Calculated properties

crystal; symmetry; method; remark; result
SrMg6InGa; P4mm, No. 99; DFT-HSE06; -; "unit cell volume (Z = 1) 224.5 Å³; volume per atom 24.94 Å³"
BiSb3Se6; P21/m, No. 11; MACE-MPA-0 (machine-learned potential); -; volume of the conventional unit cell (Z = 2) 613.4 Å³
Hf2Ti2SnS10; C2/m, No. 12; CHGNet 0.3.0+D3(BJ) (machine-learned potential); -; "cell volume 607.0 Å³; number of atoms in the cell 30"
In4AlP5; R3m; DFT-PBE; -; "unit-cell volume (hexagonal axes) 757.5 Å³; number of formula units Z 3"
MgPdAs; F-43m; DFT-PBEsol; -; "unit cell volume (Z = 4) 218.3 Å³; volume per atom 18.19 Å³"
dicalcium ruthenate (Ca2RuO4); I4/mmm, No. 139; DFT (LDA); -; "unit cell volume 166.6 Å³; number of atoms in the cell 14"
lutetium orthotantalate (LuTaO4); Cmc21, No. 36; MACE-MPA-0+D3(BJ) (machine-learned potential); -; "unit cell volume (Z = 4) 314.5 Å³; volume per atom 13.10 Å³"
Mg3Pd; P63/mmc; SevenNet-0 (machine-learned potential); -; "volume of the unit cell (Z = 2) 157.3 Å³; volume per atom 19.66 Å³"
stannous hydrogen phosphate (SnHPO4); P21/c, No. 14; r2SCAN+rVV10; -; "conventional cell volume 351.4 Å³; number of formula units Z 4"
Cd5ZnS4Se2; P3m1, No. 156; DFT-PBEsol; -; unit cell volume (12 atoms) 298.3 Å³
Mg3ZnO4; R-3m, No. 166; rigid-ion Morse (force field); -; volume of the unit cell (hexagonal axes, 24 atoms) 225.8 Å³
CoRh4CuGa2; P4/mmm, No. 123; DFT-r2SCAN; -; "cell volume V (Z = 1) 105.0 Å³; volume per atom 13.12 Å³"
MgRuSn; Cmcm, No. 63; DFT-r2SCAN; -; "unit cell volume 210.6 Å³; number of atoms in the cell 12"
NbVCl4F2; C2/m, No. 12; r2SCAN+U; -; "unit-cell volume 351.2 Å³; number of atoms in the cell 16"
1T-platinum ditelluride; -; r2SCAN+D4; -; unit-cell volume (3 atoms) 75.45 Å³
SrLa2Te2F4; I4/mmm; DFT-PBEsol; -; "volume of the conventional unit cell 368.4 Å³; number of formula units Z 2"
V2Pd; Fmmm; BEEF-vdW; -; "unit-cell volume 169.8 Å³; number of formula units Z 4"
TiSeS; R3m; r2SCAN+rVV10; -; "unit-cell volume (hexagonal axes) 192.0 Å³; number of formula units Z 3"
cobalt monoboride (CoB); Pnma, No. 62; SevenNet-0 (machine-learned potential); -; unit cell volume (8 atoms) 61.88 Å³
Ni2In-type Cu2In; -; PET-OMat-S (machine-learned potential); -; "volume of the unit cell 92.26 Å³; number of formula units Z 2"
GeAs2S2Te2; Imm2, No. 44; PET-OMat-S (machine-learned potential); -; "unit-cell volume 357.7 Å³; number of atoms in the cell 14"
CaBe2O3; Cmc21, No. 36; DFT-r2SCAN; -; volume of the conventional unit cell (24 atoms) 217.7 Å³
zirconium titanate (ZrTiO4); C2, No. 5; rigid-ion Morse (force field); doubtful; "unit cell volume 155.0 Å³; number of atoms in the cell 12"
AgTe3; R3m, No. 160; DFT-PBEsol; -; "unit-cell volume (hexagonal axes, Z = 3) 321.5 Å³; volume per atom 26.79 Å³"
La2Bi2Ti3O12; Aea2, No. 41; r2SCANh; -; unit-cell volume (Z = 4) 972.0 Å³
Ca4NiO6; R-3c, No. 167; DFT-r2SCAN; -; cell volume V (hexagonal axes, 66 atoms) 793.3 Å³
GeHgTe2; R-3m, No. 166; DFT-PBEsol; -; cell volume V (hexagonal axes, Z = 3) 314.3 Å³
Cs2Pb2O5; C2/m, No. 12; DFT-r2SCAN; -; cell volume V (18 atoms) 394.4 Å³
B2NSb; P3m1; DFT (LDA); -; volume of the conventional unit cell (4 atoms) 45.66 Å³
LiBiOS; Pca21; r2SCAN+rVV10; -; cell volume V (16 atoms) 296.3 Å³
Y4AlSb5; I4/m; DFT-PBEsol; -; unit cell volume (Z = 2) 556.4 Å³
vanadium(II) oxide (VO); F-43m, No. 216; revTPSS; not the ground state; volume of the conventional unit cell (8 atoms) 96.00 Å³